Simulation summary

Ag3Y2Zn in Fmmm was studied in r2SCAN meta-GGA, where its occupation n_4d per Y atom equals 2.2, its band center ε_4d − EF of occupied Y states equals -2.03 eV, its occupation n_4d per Ag atom equals 9.8, its band center ε_4d − EF of occupied Ag states equals -5.16 eV, its occupation n_3d per Zn atom equals 10 and its band center ε_3d − EF of occupied Zn states equals -7.39 eV.
Ba5V3O12Cl in P63/m was studied in r2SCAN meta-GGA, where its occupation n_3p per Cl atom equals 5.8 and its Cl 3p-band center vs. VBM (occupied states) equals -1.50 eV.